Calculated properties

- 2H delafossite CuAlO<sub>2</sub>: DFT (LDA) unit cell volume (8 atoms) 77.56 Å³, volume per atom 9.695 Å³
- Mn3Pd20P6 (space group Fm-3m): DFT-r2SCAN unit cell volume 1727 Å³, number of atoms in the cell 116
- cubic Nb (space group Fd-3m): AM05 unit cell volume 438.1 Å³, number of atoms in the cell 24
- InAl3Sb4 (space group Amm2): PET-OMAD-S (machine-learned potential) unit cell volume 485.7 Å³, number of atoms in the cell 16, volume per atom 30.36 Å³
- rhombohedral CaSc<sub>2</sub>ZrO<sub>6</sub> (space group R-3): SevenNet-0 (machine-learned potential) unit cell volume (hexagonal axes, Z = 3) 432.4 Å³, volume per atom 14.41 Å³
- tetragonal BaCaSr<sub>4</sub>In<sub>2</sub>O<sub>2</sub> (space group I4/mmm): DFT-PBEsol unit cell volume 540.2 Å³, number of atoms in the cell 20
- orthorhombic LiF (space group Immm): r2SCAN+rVV10 unit cell volume (Z = 66) 1242 Å³, volume per atom 9.410 Å³
- triclinic In<sub>3</sub>NAsSb (space group P1): DFT-PBE unit cell volume (Z = 1) 156.8 Å³
- trigonal FeOF (space group P31m): r2SCAN+rVV10 unit cell volume 95.49 Å³, number of atoms in the cell 9
- orthorhombic Mg<sub>4</sub>SiGe<sub>3</sub> (space group Amm2): PET-OMat-S (machine-learned potential) unit cell volume 312.0 Å³, number of formula units Z 2
- tetragonal CsTlClI (space group P4mm): PET-OMat-S (machine-learned potential) unit cell volume 193.7 Å³, number of atoms in the cell 4
- cubic Cr<sub>2</sub>As (space group Fm-3m): DFT-PBEsol (remark: not the ground state) unit cell volume (Z = 4) 175.9 Å³
- hexagonal MoIr<sub>3</sub> (space group P-6m2): DFT-PBE unit cell volume 58.82 Å³, number of formula units Z 1
- hexagonal WO<sub>3</sub> (space group P6<sub>3</sub>): DFT-r2SCAN unit cell volume 96.00 Å³, number of atoms in the cell 8
- orthorhombic Li<sub>5</sub>CuSe<sub>3</sub> (space group Imm2): r2SCANh unit cell volume 310.5 Å³, number of atoms in the cell 18
- tetragonal Mg<sub>6</sub>GaSn (space group P4/mmm): DFT-r2SCAN unit cell volume 168.7 Å³, number of formula units Z 1